C6H21BN3P (Cc) was studied in r2SCAN+rVV10, where its bulk modulus equals 10 GPa.
YRu4Ge6 (No. 121) was studied in r2SCAN meta-GGA, where its bulk modulus equals 159 GPa.